Zn2BeMg2Te5 (space group I-4m2) by MS0 -> cell volume V (20 atoms) 583.3 Å³, volume per atom 29.16 Å³
PbS2 (space group P63mc) by vdW-DF-cx -> cell volume V (Z = 2) 139.0 Å³, volume per atom 23.16 Å³
LaNbO3 (space group P-3) by DFT (r2SCAN) -> cell volume V 1035 Å³, number of atoms in the cell 70
BaPrNiO4 (space group Amm2) by DFT (r2SCAN) -> cell volume V 381.1 Å³, number of atoms in the cell 28
SnZr2GeO8 (space group P2/m) by DFT (PBEsol) -> cell volume V 142.0 Å³, number of formula units Z 1
Ga2SeS (space group P-3m1) by r2SCAN+D4 -> cell volume V (8 atoms) 185.0 Å³, volume per atom 23.13 Å³
Zr2Sr3O7 (space group Cmc21) by DFT (r2SCAN) -> cell volume V (Z = 4) 710.4 Å³
Hf3C (space group P6322) by SevenNet-l3i5 (machine-learned potential) -> cell volume V (Z = 2) 143.7 Å³
Re3B (space group Cmcm) by BLYP -> cell volume V (Z = 4) 208.2 Å³, volume per atom 13.01 Å³
defect chalcopyrite In2HgSe4 by DFT (r2SCAN) -> cell volume V 412.3 Å³, number of formula units Z 2
GaInNa2Te4 (space group Amm2) by LAK -> cell volume V 597.1 Å³, number of formula units Z 2
AlCo2Ir (space group P4/mmm) by DFT (r2SCAN) -> cell volume V 47.58 Å³, number of formula units Z 1
Hg2ZnAu6Pt3 (space group Cmm2) by PET-OMat-S (machine-learned potential) -> cell volume V (Z = 2) 423.8 Å³
GaN by LAK -> cell volume V 47.12 Å³, number of atoms in the cell 4, volume per atom 11.78 Å³
Al2CoIr (space group I4/mmm) by DFT (PBE) -> cell volume V (16 atoms) 205.1 Å³
VMoO5 (space group I4mm) by MACE-MPA-0 (machine-learned potential) -> cell volume V (Z = 2) 242.7 Å³, volume per atom 17.34 Å³